{"formula": "tetragonal Mg2CdZnS4", "sg": "P-4m2, No. 115", "xc": "PBEsol", "unit cell volume [Å³]": 177.5, "number of formula units Z": 1, "volume per atom [Å³]": 22.19}
{"formula": "RuRh", "sg": "P4/nmm", "xc": "revTPSS", "unit cell volume [Å³]": 54.37, "number of formula units Z": 2}